{"formula": "Sb2TeSe2(0001) on top of cubic HfO2(111)", "xc": "r²SCAN+rVV10 with HSE06 band edges", "valence band offset of Sb2TeSe2 with respect to HfO2 [eV]": 2.88, "conduction band offset of Sb2TeSe2 with respect to HfO2 [eV]": -2.05}
{"formula": "Al2ZnTi6", "sg": "C2/m, monoclinic", "xc": "DFT (r2SCAN)", "Vzz(Zn) [×10²¹ V/m²]": 2.90, "EFG asymmetry parameter η at the Zn site": 0.80, "magnitude of the Zn quadrupole coupling constant [MHz]": 8.55, "highest nuclear quadrupole resonance frequency of zinc [MHz]": 2.34, "Vzz(Al) [×10²¹ V/m²]": -1.01, "EFG asymmetry parameter η at the Al site": 0.57}